First-principles data

formula, space group, method, cell volume [Å³], number of atoms in the cell
ZnCo3GdB, "P6/mmm, #191", r2SCAN, 154.2, 12
CuPd3, "Pmmm, #47", HSE06, 57.28, 4